Computed values

r²SCAN+rVV10 predicts that a (100)-oriented surface of monoclinic UH8C14O6 in No. 12 (terminated by O over 4 H) has an energy per unit area to cleave the crystal of 14.3 meV/Å² and an isotropic part of the surface stress tensor (positive for tension) of 0.0 N/m.
r²SCAN+rVV10 predicts that the (010) surface of ScInS3 in Cmc21 (ending in S over InS) has an energy per unit area to cleave the crystal of 18.7 meV/Å² and an isotropic part of the surface stress tensor (positive for tension) of 0.1 N/m.